First-principles data

spin-polarised G0W0@HSE06 predicts that tetragonal spinel V$_{2}$MnO$_{4}$ (I4$_{1}$/amd) (start: HSE06) has a margin from the conduction edge up to the lowest empty d level by G0W0 from HSE06 of 0.00 eV.